{"formula": "monoclinic SrAl2O4", "xc": "HSE06, with r2SCAN's spin-orbit correction", "computed band gap in the photodiode [eV]": 5.95}